Calculated properties

formula	space group	method	volume of the unit cell [Å³]	number of atoms in the cell
PtPd3As	No. 12	N12	313.9	20